Q: What does DFT-r2SCAN give for LiCrSnS4 in Imma (300 K)?
A: The lattice thermal conductivity is 10 W/(m K), the isotopically pure lattice thermal conductivity is 11 W/(m K), the lattice thermal conductivity in 100 nm grains is 5.0 W/(m K), the lattice thermal diffusivity is 5.6 mm²/s, the isochoric heat capacity is 1.84 MJ/(m³ K) and the heat capacity weighted anharmonic linewidth percent of frequency is 0.82.

Q: What does r2SCAN + SOC give for holes in bismuthinite (Bi2S3) in Pnma (remark: The undoped crystal's own electrons and holes change the coefficient by 10 μV/K or more up to 10¹⁸ per cm³ at 900 K, and the second set's often at heavier doping and lower temperature too. Those values hang on the gap, and on giving electrons and holes the same relaxation time. r2SCAN usually makes a gap too narrow)?
A: The highest power factor over relaxation time (300 K) is 8.1 ×10¹⁰ W/(m K² s), the highest power factor over relaxation time (600 K) is 20 ×10¹⁰ W/(m K² s) and the highest power factor over relaxation time (900 K) is 31 ×10¹⁰ W/(m K² s).

Q: What does DFT-r2SCAN give for Y6Ag5Au in Cmmm?
A: The plasma frequency is 4.49 eV, the rms Fermi velocity is 5.76 ×10⁵ m/s, the resistivity times mean free path is 14.8 ×10⁻¹⁶ Ω m², the lowest plasma frequency is 4.38 eV, the highest plasma frequency is 4.55 eV and the resistivity times mean free path along best axis is 14.4 ×10⁻¹⁶ Ω m².

Q: What does DFT-r2SCAN give for W2B3 in Imm2?
A: The permittivity at 633 nm (ε1) is -0.26 and the permittivity at 633 nm (ε2) is 23.

Task: estimate the DFT-r2SCAN result for Ta2CuZn3 in P63/mmc.
Answer: permittivity at 633 nm (ε1) -5.3 and permittivity at 633 nm (ε2) 17

Q: What does r2SCAN+U give for Mn-cordierite (Mn2Al4Si5O18)?
A: The gap slope with pressure is -27.2 meV/GPa, the theoretical gap slope with log volume is 3.62 eV, the theoretical least direct gap slope with log volume is 3.85 eV, the log moment slope with log volume is 0.01 and the hydrostatic bulk modulus is 133 GPa.

Task: estimate the DFT-r2SCAN result for CsK2AlF6 in P21/c.
Answer: electrons per atom (filled shells, F 2p) 5.8 and band centre from the valence band top (filled shells, F 2p) -1.18 eV

Task: estimate the DFT-r2SCAN result for La3CdAlS7 in P63.
Answer: largest Pockels coefficient 2.10 pm/V, largest n3r 33.6 pm/V and largest n3r over the permittivity along the field 1.55 pm/V